NiP in Pbca, holes; HSE06 + SOC; maximum power factor divided by relaxation time at 600 K 0.066 ×10¹⁰ W/(m K² s); maximum power factor divided by relaxation time at 900 K 0.24 ×10¹⁰ W/(m K² s)
Mg2SiO4 in Cmc21, electrons; r2SCAN + SOC; maximum power factor divided by relaxation time at 300 K 2.6 ×10¹⁰ W/(m K² s); maximum power factor divided by relaxation time at 600 K 7.2 ×10¹⁰ W/(m K² s); maximum power factor divided by relaxation time at 900 K 13 ×10¹⁰ W/(m K² s)